First-principles data

- LaAu2GaSi (P4/nmm), (100) surface, 10.8 Å film: BLYP WF 3.5 eV